Calculated properties

Task: estimate the r2SCAN result for Al2CaSrSi2N6 in P1.
Answer: C44 102 GPa, C55 97.2 GPa, C66 99.2 GPa, C14 21.5 GPa, C15 3.3 GPa and C16 2.0 GPa